monoclinic YP5 [P21/m] (uniaxial strain ε = -0.8% along [010]) was studied in r2SCAN+D3(BJ)-ATM, where its computed band-gap energy equals 0.31 eV. Within HSE, monoclinic Sn2CdI6 [C2/m] is found to have a computed band-gap energy of 2.74 eV. cubic NiRh2Ge(110) surface [Fm-3m] (d_slab = 4.2 Å) was studied in HSE, where its computed band-gap energy equals 0.00 eV. monoclinic K3SiTe3 [C2/m] was studied in HSE, where its computed band-gap energy equals 2.60 eV. Within HSE, orthorhombic MnNa5S4 [Pmmn] is found to have a computed band-gap energy of 1.11 eV. Within HSE, monoclinic CrPdLi4O6 [C2] is found to have a computed band-gap energy of 2.40 eV. rhombohedral W2NbB6 [R-3m] was studied in PBEsol+DMFT, where its computed band-gap energy equals 0.00 eV. Within HSE12s, orthorhombic Cd2Mg2Cs4As3P [Fmm2] is found to have a computed band-gap energy of 1.35 eV. Within HSE, rhombohedral SnBaF6 [R-3] is found to have a computed band-gap energy of 7.85 eV. Within HSE12, Fe2Pt [P-3m1] is found to have a computed band-gap energy of 0.00 eV. trigonal TlSrRbCl6 [P312] was studied in r2SCAN+D4, where its computed band-gap energy equals 2.98 eV. B3As2Sb [I-4m2] (+2.25% shear strain between [001] and [110]) was studied in r²SCAN, where its computed band-gap energy equals 0.95 eV. monoclinic GaIn3Se3S [Cm] (+1.5% strain along [001], no Poisson relaxation) was studied in HISS, where its computed band-gap energy equals 1.59 eV. tetragonal Pb2TiSrO6 [P4mm] was studied in HSEsol, where its computed band-gap energy equals 1.67 eV. rhombohedral WScN3 [R3c] was studied in HSE, where its computed band-gap energy equals 2.45 eV. Within HSE12s, La2Ru3CoGa4 [P-4m2] is found to have a computed band-gap energy of 0.00 eV.